Calculated properties

## AlCoTiZn (F$\bar{4}$3m)
r2SCAN results
shear modulus G: 68.5 GPa
E-modulus: 177 GPa
Poisson ratio: 0.29
ρ: 6.23 g/cc
K: 139 GPa
Ranganathan–Ostoja-Starzewski anisotropy index: 1.9

## ordered Mg$_{2.5}$Zn$_{0.5}$N$_2$ (Pmmn)
Boltzmann equation in the hybrid HSE06 results
relative weight of the Wigner coherence term in κ$_{lat}$ at 300 K (BTE with the HSE06 hybrid functional): 9.26 %
lattice thermal conductivity anisotropy κ$_{max}$/κ$_{min}$ at 300 K (HSE06): 1.51
lowest principal lattice thermal conductivity κ$_{lat}$ at T = 300 K with the HSE06 hybrid functional: 5.28 W/m·K
average frequency-normalised phonon broadening at 300 K at the HSE06 level: 2.4 %
average lattice thermal conductivity at 300 K from the Boltzmann transport equation (HSE06): 6.92 W/m·K

## CsAgCoCl4 (P21/m)
r²SCAN+U+rVV10 results
electron effective mass: 9.20 m₀

## BaCaGeO$_4$ (P2$_1$/m)
HSE06 results
electronic contribution to the dielectric constant: 3.04
n: 1.74
Δn: 0.055
electronic zero-frequency reflectivity R(0): 0.074
electronic polarizability α$_e$: 10.9 Å³ per formula unit

## Al$_5$Co$_4$Ru (Cmmm), biaxial ε$_∥$ = -0.8%, (001) plane
PBEsol results
calculated bandgap energy: 0.00 eV

## AgGa$_4$InTe$_8$ (C2)
r²SCAN+rVV10 results
electron effective mass: 0.18 m₀

## AgCuHgS$_4$Sn (I$\bar{4}$), temperature: 300 K
r2SCAN results
cutoff frequency for 50% of the phonon heat transport in 100 nm grains: 29 cm-1
cutoff frequency for 90% of the phonon heat transport in 100 nm grains: 97 cm-1

## Au$_5$Mg$_4$Sr (P4/mmm)
r2SCAN results
ρλ along the worst axis: 20.8 ×10⁻¹⁶ Ω m²

## C$_8$H$_{12}$Br$_2$Se (C2/c)
r²SCAN+rVV10 results
electron occupation of the 2p subshell per carbon atom: 3.2
electron occupation of the 1s subshell per hydrogen atom: 0.7
band center ε_1s − E$_{VBM}$ of occupied H states: -5.67 eV
electron occupation of the 4p subshell per selenium atom: 4.0
band center ε_4p − E$_{VBM}$ of occupied Se states: -2.26 eV
electron occupation of the 4p subshell per bromine atom: 5.2

## Ir5Rh4 (Immm), (010) surface, 8.1 Å film
PBEsol results
surface energy per unit area: 3.27 J m-2

## Mg3CdSe4 (P-43m), neutral Cd-on-Mg antisite, 32-atom cell, from the pure elements
HSE06 results
remark: doubtful: it includes the strain energy of another functional's geometry
E$_f$: 1.31 eV

## SbSe$_2$Ti$_2$ (R$\bar{3}$m)
r²SCAN+rVV10 results
E$_{exf}$: 22.7 meV Å⁻²
energy cost per atom of exfoliating a layer: 53 meV per atom
single-layer electronic density of states at the Fermi energy: 0.86 per eV per atom
Φ$_{monolayer}$: 5.09 eV
net moment μ$_{net}$ of the free-standing layer: 1.23 μB per formula unit

## AgAuBaMg$_2$ (I4mm)
r2SCAN results
D(E$_F$) with spin-orbit interaction: 0.47 per eV per atom

## Ag$_2$Ba$_3$Te$_4$ (C2/m)
r²SCAN+rVV10 results
mean atomic volume: 34.5 Å^3/atom

## Ba$_3$O$_9$SrTa$_2$ (P$\bar{3}$m1)
r2SCAN results
Δa/a (%) per 1% ΔV/V: 0.20
relative change in cell parameter c (%) for a relative volume change of 1%: 0.60

## PtSi$_3$Y$_3$ (Imm2)
r2SCAN results
electron occupation of the 4d subshell per yttrium atom: 2.1
occupied Y 4d band center relative to the Fermi level: -2.29 eV
electron occupation of the 5d subshell per platinum atom: 9.0
occupied Pt 5d band center relative to the Fermi level: -4.03 eV
electron occupation of the 3p subshell per silicon atom: 3.0
occupied Si 3p band center relative to the Fermi level: -3.06 eV